Task: estimate the r2SCAN with spin–orbit coupling result for Sn4Ga2Mn6Y (P6/mmm).
Answer: local orbital moment on Y for spin quantisation along the c axis -0.004 Bohr magnetons

Q: What does r2SCAN+U give for NbNi4Cu3O12 (Im-3)?
A: The Cu 3d partial density of states at the Fermi level per eV per Cu atom is 0.090, the Ni 3d partial density of states at the Fermi level per eV per Ni atom is 0.25, the Nb 4d partial density of states at the Fermi level per eV per Nb atom is 0.030 and the O 2p partial density of states at the Fermi level per eV per O atom is 0.21.

Task: estimate the DFT (r2SCAN) result for ZnO (R3m).
Answer: electron density-of-states effective mass 0.19 m0, conduction band effective density of states Nc at room temperature 2.1e+18 per cm³, splitting between the lowest and second-lowest conduction bands 2.20 eV, effective hole mass 1.9 m0, valence band DOS mass 3.1 m0 and effective density of states for holes at room temperature 1.4e+20 per cm³
Measurements on ZnO (P63mc) find a hole mass of 0.59 m_e (overall value).

Q: What does hybrid DFT (HSE06) give for H as an interstitial at the interface of Ti3SiC2(0001) on 4H-SiC(0001) (3.05×10¹⁴ per cm²) (remark: a nearly equal site gives another shift; an idealized interface; the same calculation in r2SCAN failed its lab check on Si and Ge)?
A: The electron barrier change due to interface doping, ΦBn(doped) − ΦBn(clean) is -0.29 eV.

Task: estimate the DFT (r2SCAN) result for Ga4Au3NiY2 (P-4m2).
Answer: per-atom electron population of the occupied Ga(4s) states 1.2, barycentre of the filled part of the Ga 4s band referenced to the Fermi energy -6.91 eV, per-atom electron population of the occupied Ga(4p) states 2.5 and barycentre of the filled part of the Ga 4p band referenced to the Fermi energy -3.33 eV

Task: estimate the HSE06 with spin–orbit coupling result for In2AuCuSe4 (I-42m).
Answer: intrinsic carrier concentration at room temperature 3.9e+16 per cm³, intrinsic carrier concentration at 600 K 8.9e+17 per cm³ and intrinsic carrier concentration at 900 K 3.6e+18 per cm³

Task: estimate the DFT (PBEsol) result for Ca2Ag3Ga (R-3m).
Answer: E_form -0.34 eV atom⁻¹

Task: estimate the r2SCAN+rVV10 result for TbAl3Cl12 (P3112).
Answer: effective electron mass in the c direction 36 m0

Q: What does r2SCAN+U give for the interchange of one In atom and one Mo atom in MoInO4 (Cmmm) (charge: 0)?
A: The formation energy of a close antisite pair is 1.05 eV.

Q: What does r2SCAN+rVV10 give for cubic CoSi (100) on top of hexagonal Ru (10-10)?
A: The ideal work of separation is 4.51 J/m², the shortest distance across the interface is 2.25 Å and the Φ(CoSi) − Φ(Ru) is -0.215 eV.

Q: What does DFT (r2SCAN) give for SmCdB5O10 (P21/c) (remark: 4f levels left out)?
A: The E_hull is 0.0 meV atom⁻¹ and the ρ is 4.89 g/cm^3.

Task: estimate the DFT (PBEsol) result for SnZrY (P4/nmm) (constrained to the YZrBi lattice).
Answer: DOS near EF (about ±0.2 eV) 0.886 states/eV per atom

Task: estimate the r2SCAN+rVV10 result for the Ag (111)/Fe2P-type Pd2Si (11−21) interface.
Answer: ideal work of separation 2.31 J/m², effective work of adhesion min(W_sep, 2γ_metal) 2.31 J/m², contact angle (CA) 30 deg and interface spacing 2.05 Å

Task: estimate the DFT (LDA) result for ordered LiGe0.5Si0.5S2 (Fmm2).
Answer: atomic volume 18.9 Å^3/atom

Task: estimate the DFT (r2SCAN) result for a Ca3V gate electrode on HfO2 (remark: a learned potential made the glass; this method failed a lab check: effective work function on HfO₂).
Answer: effective work function 3.23 eV

Q: What does DFT (r2SCAN) give for Al2Pt2Ni2MnTi (P-4m2)?
A: The magnitude of the spin contribution to the titanium magnetic moment in the presence of SOC is 0.15 Bohr magnetons, the magnitude of the spin contribution to the manganese magnetic moment in the presence of SOC is 3.89 Bohr magnetons, the magnitude of the spin contribution to the nickel magnetic moment in the presence of SOC is 0.43 Bohr magnetons and the net spin moment with SOC is 5.23 μB per formula unit.

Task: estimate the PET-OMat-S (machine-learned potential) result for ordered Hf0.5Ti0.5Te (P-62m).
Answer: G_Hill 61.56 GPa, Young's modulus (Voigt–Reuss–Hill average) 152.0 GPa, ω_max(Γ) of the simulation cell 233.7 1/cm, ΔE_mix vs. P-6m2 TiTe and P-6m2 HfTe 12.89 meV atom⁻¹, VRH Poisson's ratio 0.235 and longitudinal wave velocity of the polycrystalline aggregate 4.485 km s⁻¹

Task: estimate the BEEF-vdW result for rock-salt MgO (under biaxial strain of +3.6% in the (110) plane).
Answer: strain energy 25.73 meV atom⁻¹ and average in-plane stress (σxx + σyy)/2 (tensile > 0) 11.50 GPa

Q: What does DFT (r2SCAN) give for LaPb3 in contact with AlN (10-10)?
A: The specific interfacial energy is 1.33 J/m².

Task: estimate the r2SCAN+rVV10 result for ZnK2Te2 (Ibam).
Answer: rms displacement of K along the a axis at 298 K 0.165 Å, rms vibrational amplitude of K in the b direction at 298 K 0.163 Å, r.m.s. amplitude of thermal vibration of K along the c-axis at T = 298 K 0.166 Å, rms displacement of Zn along the a axis at 298 K 0.142 Å, rms vibrational amplitude of Zn in the b direction at 298 K 0.145 Å and r.m.s. amplitude of thermal vibration of Zn along the c-axis at T = 298 K 0.130 Å

Q: What does DFT (r2SCAN) give for EuBaNaSi3O9 (P212121)?
A: The effective density of states for holes at room temperature is 9.7e+20 per cm³, the splitting between the top valence band and the next same-spin band is 0.00 eV and the ΔE to VB top of opposite spin is 0.58 eV.

Task: estimate the r2SCAN+rVV10 result for SnSrSe2(001) surface (P4/mmm).
Answer: E_surf 0.52 J/m²

Q: What does DFT (PBEsol) give for PbMgSn2Se4 (Cmmm)?
A: The G_Hill is 28.15 GPa, the Young's modulus (Voigt–Reuss–Hill average) is 72.52 GPa, the VRH Poisson's ratio is 0.288, the longitudinal wave velocity of the polycrystalline aggregate is 3.840 km s⁻¹, the shear sound speed (polycrystalline) is 2.095 km s⁻¹ and the Debye characteristic temperature from elastic data is 236.7 K.

Task: estimate the DFT (r2SCAN) result for GaAuNi2 (P4/mmm).
Answer: lightness in the CIE L*a*b* color space 81, CIE 1976 a* coordinate 2, b* 6 and CIELAB chroma C* 6